formula & space group & functional & optical absorption per unit volume of a small spherical particle in water between 400 and 700 nm [μm²/μm³] & optical absorption per unit volume of a small spherical particle in water between 700 and 1350 nm [μm²/μm³] \\
\hline
rhombohedral BiSnZnSb & R3m & r²SCAN+rVV10 & 8.3 & 5.0 \\
monoclinic Bi$_{5}$Pd$_{2}$Ba$_{4}$ & P2/m & r²SCAN+rVV10 & 17 & 5.6 \\
La5Ni4 & C2/m & r²SCAN & 17 & 4.7 \\
hexagonal Rh$_{12}$Mg$_{2}$P$_{7}$ & P-6 & r²SCAN & 12 & 5.0 \\
orthorhombic Zn$_{5}$PdSc$_{6}$ & Cmmm & r²SCAN & 20 & 8.5 \\
Ca2Pd4GeSi3 & P-4m2 & r²SCAN & 37 & 3.5 \\
orthorhombic Pt$_{2}$Fe & Cmcm & r²SCAN & 12 & 3.5 \\
monoclinic Bi$_{4}$Ga$_{2}$In$_{3}$ & C2/m & r²SCAN+rVV10 & 8.2 & 2.4 \\
LaCoAl11 & C2/m & r²SCAN & 8.9 & 2.3 \\
monoclinic In$_{5}$Pt$_{2}$La$_{4}$ & P2/m & r²SCAN & 20 & 5.5 \\
orthorhombic PtPdScY & Amm2 & r²SCAN & 19 & 7.1 \\
orthorhombic V$_{3}$TaC & Pnma & r²SCAN & 11 & 4.0 \\
tetragonal Al$_{9}$HfSc$_{2}$ & P4/mmm & r²SCAN & 10 & 6.3 \\
orthorhombic AgBaGe$_{2}$ & Cmcm & r²SCAN & 21 & 8.4 \\
hexagonal Nb$_{2}$HfB$_{6}$ & P6/mmm & r²SCAN & 22 & 3.7 \\
rhombohedral ZrEuAs$_{2}$ & R-3m & r²SCAN & 16 & 7.0 \\
rhombohedral PdSrGe$_{2}$ & R-3m & r²SCAN & 19 & 7.3 \\
tetragonal Pd$_{4}$Sb & I4/m & r²SCAN & 22 & 5.5 \\
tetragonal Al$_{6}$Zn$_{2}$Sr & P4/mmm & r²SCAN & 6.3 & 2.4 \\
tetragonal BaK$_{8}$Se$_{6}$ & I-42m & r²SCAN+rVV10 & 0.77 & 17 \\
CoSc2IrO8 & Cmmm & r²SCAN+U & 25 & 6.3 \\
Au7In2Ga2 & C2/m & r²SCAN & 13 & 2.6 \\
tetragonal AgNiLa$_{2}$ & P4/mmm & r²SCAN & 19 & 7.5 \\
orthorhombic Pt$_{3}$Ca$_{4}$Ge & Pmm2 & r²SCAN & 18 & 8.1 \\
Ta8Nb3 & C2/m & r²SCAN & 17 & 3.8 \\
monoclinic Hf$_{6}$C$_{5}$O & C2/m & r²SCAN & 16 & 14 \\
orthorhombic Au$_{2}$AgSr$_{2}$ & Immm & r²SCAN & 33 & 7.8 \\
Hf6ZnSb2 & P-62m & r²SCAN & 14 & 4.3 \\
tetragonal InAu$_{4}$Mg$_{5}$ & P4/mmm & r²SCAN & 8.1 & 1.4 \\
C15 Al$_{2}$Sr & - & r²SCAN & 19 & 5.2 \\
tetragonal Al$_{2}$Cu$_{4}$Ba & I4/mcm & r²SCAN & 22 & 6.7 \\
cubic Al$_{16}$Mg$_{13}$ & I-43m & r²SCAN & 4.4 & 1.4 \\